monoclinic Sb<sub>3</sub>GaSe<sub>4</sub>Te<sub>2</sub> in Cm, monoclinic by r2SCAN+D3(BJ) → average bond length from Se to its 3 closest atoms 2.796 Å